Calculated properties

r2SCAN+rVV10 predicts that GeKRbSe₂Te (space group C2/m, #12) has a Ge–Se nearest-neighbor distance of 2.31 angstrom, a Ge–Te nearest-neighbor distance of 2.64 angstrom, a K–Se nearest-neighbor distance of 3.32 angstrom and a Rb–Se nearest-neighbor distance of 3.38 angstrom.
r²SCAN predicts that Ag₂Au₇ (space group P6̄2m, #189) has an Ag–Au nearest-neighbor distance of 2.77 angstrom and a shortest Au–Au distance of 2.85 angstrom.
r2SCAN+rVV10 gives Cs2PaBr6 (space group Fm-3m) a size of the spin moment per protactinium atom with spin-orbit interaction included of 0.89 Bohr magnetons and a net spin magnetisation including spin-orbit coupling of 0.94 μB per formula unit.
r2SCAN+U predicts that MnSO4 (space group Pmn21) (at 300 K) has a frequency below which phonons contribute 50% of κL of 66 1/cm and a frequency below which phonons contribute 90% of κL of 166 1/cm.
r²SCAN predicts that La₃LuMg₂O₈ (space group Amm2, #38) has a heat of formation of -3.46 eV per atom.
r2SCAN+U gives NiGaRhO4 (space group P4122) a Ga–O nearest-neighbor distance of 1.86 angstrom, a Rh–O nearest-neighbor distance of 2.04 angstrom and a Ni–O nearest-neighbor distance of 2.05 angstrom.
r2SCAN+SOC predicts that electrons in BaSnZn (space group P6₃/mmc, #194) (remark: The undoped crystal's own electrons and holes change the coefficient by 10 μV/K or more up to 10²¹ per cm³ at 300 K, up to 10²¹ at 600 K and up to 10²¹ at 900 K, and the second set's often at heavier doping and lower temperature too. Those values hang on the overlap, and on giving electrons and holes the same relaxation time. r2SCAN can close a real gap) has a (S²σ/τ)_max at T = 300 K of 1.3 ×10¹⁰ W/(m K² s), a (S²σ/τ)_max at T = 600 K of 5.8 ×10¹⁰ W/(m K² s) and a (S²σ/τ)_max at T = 900 K of 11 ×10¹⁰ W/(m K² s).
phonons alone in r2SCAN, at 300 K gives N₄Ta₃W (space group P6̄m2, #187) an electron mean free path λ at 300 K (r2SCAN) of 5.5 nm.
r2SCAN+rVV10 predicts that a-(Al₀.₈₉La₀.₁₁)₂O₃ (remark: a learned potential made the glass) has a mean Born effective charge (BEC) on aluminum atoms of 2.76 e, a mean Born effective charge (BEC) on lanthanum atoms of 3.98 e and a mean Born effective charge (BEC) on oxygen atoms of -1.92 e.
r²SCAN gives Ac₃O₁₀Re₂ (space group C2/m, #12) a cell volume per atom of 14.2 Å³ per atom.
r²SCAN gives vanadium substituting for zirconium (12-fold site) in Te₄Zr₅ (space group I4/m, #87) (1 out of 15) a lattice parameter along the a axis of 10.76 angstrom, a c-axis lattice parameter of 3.899 angstrom, an average distance from the dopant site to its 12 nearest neighbors of 3.076 angstrom and a volume change per atom of -1.411 %.
r2SCAN+U and HSE06 predicts that K₂MnO₇V₂ (space group P4̄2₁m, #113) (remark: signs depend on the cell's orientation) has a piezoelectric charge constant (d14) of 0.9 pC/N and a piezoelectric charge constant (d36) of -5.6 pC/N.
r²SCAN gives KLaZrO4 (space group P-421m) an n-type DOS effective mass of 1.5 m0, an electron effective density of states (Nc) at 300 K of 4.6e+19 cm⁻³, a CB1–CB2 separation of 0.08 eV, a hole effective mass mh* of 15 m0, a DOS effective mass m*_DOS (holes) of 16 m0 and a VB effective density of states at 300 K of 1.6e+21 cm⁻³.
MGGAC gives BCoFe₂Mg (space group P4/mmm, #123) a theoretical bandgap of 0.00 eV.
GGA-PBEsol predicts that InO₂Ti₄Zn (space group P6̄m2, #187) (+2.4% biaxial strain in (101̄0), no Poisson relaxation) has a softest optical mode frequency at q = 0 (negative if unstable) of 67.23 1/cm.
r²SCAN gives As₃Cu₂Mg₃O₁₂ (space group C2/c, #15) an elastic modulus c46 of 7.4 GPa.
r²SCAN predicts that Ga₂La₈Zn (space group C2/m, #12) has a Ga 4s electron count per atom (filled states) of 1.2, a normalized first moment of the occupied Ga 4s projected density of states about EF of -5.85 eV, a Ga 4p electron count per atom (filled states) of 2.1 and a normalized first moment of the occupied Ga 4p projected density of states about EF of -1.38 eV.
DFT-LDA predicts that RhYZn₄ (space group F4̄3m, #216) has a CBM effective mass of 0.82 m0.
r²SCAN predicts that a neutral platinum antisite on the silicon site in PtSiY (space group Pnma, #62) (supercell size: 24 atoms) has an average outward displacement of the defect's nearest neighbors of 0.026 angstrom and a largest displacement magnitude among host-lattice atoms of 0.215 angstrom.
DFT-LDA predicts that BiCd₂Cs₂Sb (space group P4mm, #99) has a heat of formation of -0.40 eV per atom.
r2SCAN+rVV10 with HSE06 band edges predicts that tetragonal InGaP₂(100) [zincblende (110)] covered by hexagonal InN(112̄0) has a band offset VBM(InN) − VBM(InGaP₂) of -0.544 eV and a band offset CBM(InN) − CBM(InGaP₂) of -1.64 eV.
HSE predicts that Rb3CoF6 (space group C2/m) has a theoretical smallest direct gap of 4.19 eV.
r²SCAN gives AlBiO₃ (space group Pcca, #54) a heat of formation of -2.27 eV per atom.
r²SCAN predicts that a complex of boron substituting for germanium and hydrogen at an interstitial site in zinc-blende GeSi (ordered arrangement of the alloy atoms) has a binding energy (B_{Ge}⁻ + Hᵢ⁺ -> (B_{Ge}–Hᵢ)⁰, energy released on pairing) of 0.80 eV and a binding energy (B_{Ge}⁻ + Hᵢ⁻ -> (B_{Ge}–Hᵢ)²⁻, energy released on pairing) of -0.13 eV.
HSE gives HgMgS₂ (space group P3m1, #156) (uniaxially strained by +0.75% along [11̄00]) a softest optical mode frequency at q = 0 (negative if unstable) of 25.78 1/cm.
MACE-MPA-0+D3(BJ) (machine-learned potential) predicts that CdHg₃O₆Zn₂ (space group P1, #1) has a shear modulus (VRH average) of 14.81 GPa, an aggregate Young's modulus Y (VRH) of 42.34 GPa, a maximum zone-centre vibrational frequency of the computational cell of 490.9 1/cm, a mixing enthalpy with respect to Cc ZnCd₂O₃ and Cc ZnHg₂O₃ of 2.131 meV/atom, a ν (Hill average) of 0.430 and a speed of sound (longitudinal, polycrystalline) of 3.802 km/s.
r2SCAN+SOC gives electrons in BiS₆Sb₃ (space group P2₁/m, #11) (remark: The undoped crystal's own electrons and holes change the coefficient by 10 μV/K or more up to 10¹⁸ per cm³ at 900 K, and the second set's often at heavier doping and lower temperature too. Those values hang on the gap, and on giving electrons and holes the same relaxation time. r2SCAN usually makes a gap too narrow. HSE06 gives these bands a gap of 1.24 eV) a Seebeck coefficient α for a doping density of 1e+18/cm³ at 600 K of -515 μV/K, a Seebeck coefficient α for a doping density of 1e+19/cm³ at 600 K of -318 μV/K and a Seebeck coefficient α for a doping density of 1e+20/cm³ at 600 K of -138 μV/K.
r2SCAN+SOC predicts that electrons in Mg₃Nb₂O₈ (space group C2/m, #12) has a Seebeck coefficient α for a doping density of 1e+18/cm³ at 600 K of -805 μV/K, a Seebeck coefficient α for a doping density of 1e+19/cm³ at 600 K of -607 μV/K, a Seebeck coefficient α for a doping density of 1e+20/cm³ at 600 K of -409 μV/K and a Seebeck coefficient α for a doping density of 1e+21/cm³ at 600 K of -218 μV/K.
r2SCAN+rVV10 gives Bi₂Cs₄Zn (space group C222₁, #20) an electron mass parallel to the c-axis of 0.17 m0, an electron effective mass along the b axis of 0.24 m0 and an a-axis electron effective mass of 0.24 m0.
r²SCAN gives GeO₆ScTa (space group P4₂nm, #102) a cell volume per atom of 11.0 Å³ per atom.
r2SCAN+rVV10 shifted to the HSE06 gap predicts that BeCl₃H₄N (space group P1, #1) has a lowest photon energy with direct absorption coefficient α_dir ≥ 1 μm⁻¹ of 6.87 eV, a theoretical blueshift of the absorption onset from the bandgap of 0.20 eV, a lowest photon energy with direct absorption coefficient α_dir ≥ 10 μm⁻¹ of 7.80 eV, a 589 nm absorption coefficient due to k-conserving transitions of 0.00 per μm and a limiting efficiency of a 0.5-micrometre-thick solar cell based on the direct absorption spectrum of 0.0 %.
r²SCAN predicts that CoGa₂Sc₂ (space group C2/m, #12) has a largest sphere-integrated spin magnetic moment of 0.83 Bohr magnetons.